Calculated properties

Calculations on TaCoTe2 (space group P21/c) with r2SCAN+D3(BJ) yield a unit cell volume (16 atoms) of 356.7 Å³.
Calculations on SrPb4S5 (space group Immm) with GAM yield a unit cell volume (Z = 2) of 573.2 Å³.
With GGA-PBEsol, we obtain for trigonal AlCo2 (space group P-3m1, no. 164) a volume of the unit cell of 66.37 Å³ and a number of formula units Z of 2.
Calculations on Mg2CdZnTe4 (space group I-4) with GGA-PBEsol yield a cell volume V of 514.0 Å³, a number of formula units Z of 2 and a volume per atom of 32.12 Å³.